First-principles data

[r2SCAN+U] quadruple perovskite SmCu3Fe4O12, calculated at 600 K: isotopically pure κ_ph = 3.9 W/m·K, ρc_v = 3.82 MJ/(m³ K), anharmonic linewidth/frequency (heat-capacity-weighted, %) = 3.9, cubic anharmonicity of the forces at classical thermal amplitudes as a percentage of the harmonic term = 20
[HSE06] SrPTe3 [P2_1/c, #14], vacancy on the strontium sublattice (VSr) (remark: further charges may be stable): (0/2-) defect level above the top of the valence band = 0.65 eV, (0/2-) defect level below the bottom of the conduction band = 1.20 eV
[PBEsol] BaPt2Zn4 [P42/mnm], Au substituting for Pt, 1 in 8: average DOS within approximately ±0.4 eV of the Fermi level = 0.309 states/eV per atom
[r²SCAN] ZrCuAuAl [P6_3mc, #186]: aluminum 3p occupation number per atom = 2.7, occupied Al 3p band center relative to the Fermi level = -3.19 eV
[r2SCAN with spin–orbit coupling] VSnSb [Fmmm, #69]: V orbital moment for magnetization along the a axis = -0.029 μB
[HSE06] KTl2IrCl8 [P2/m]: bandgap calculated with spin–orbit coupling (SOC) = 0.00 eV
[r²SCAN] Al2(SeO3)3 [P6_3/m, #176], calculated at 300 K: median free path ℓ of the phonons that carry heat = 54 nm, median velocity of the phonons responsible for heat conduction = 3.0 km/s, median lifetime of heat-carrying phonons = 15 ps
[r2SCAN+rVV10 with HSE06 band edges] CaAg2SiSe4 [I222], Se vacancy, in the growth that favours it most (remark: further charges may be stable): formation energy at the VBM for charge state 0 = 1.21 eV